Computed values

## VNbC2 (R-3m, #166)
DFT (r2SCAN) results
remark: the magnetic order is undecided
net magnetic moment: 0.00 μB per formula unit

## Li2TaNbO4 (Pmma)
r2SCAN+rVV10 results
net magnetic moment: 0.00 μB per formula unit

## TiRb2Cl5 (P4/mmm, #123)
DFT (PBEsol) results
remark: another spin order may be lower
net magnetic moment: 1.00 μB per formula unit

## Nb3C3Sb (I4/mmm, #139)
DFT (r2SCAN) results
net magnetic moment: 0.00 μB per formula unit

## Fe2K3S4 (P-1, #2)
DFT (r2SCAN) results
net magnetic moment: 0.00 μB per formula unit

## AuFe2Y3 (P4/mmm, #123)
DFT-LDA results
remark: doubtful: the cell's symmetry or starting geometry may have kept it from a lower structure; another spin order may be lower
net magnetic moment: 3.33 μB per formula unit

## Al32C16OSe8S7 (I-4)
r2SCANh results
net magnetic moment: 0.00 μB per formula unit

## MgBa3Te2S3 (P63/m, #176)
HSEsol results
net magnetic moment: 0.00 μB per formula unit